DFT-r2SCAN gives RbCuCoF$_6$ (space group No. 9) a calculated minimum direct band gap of 0.47 eV.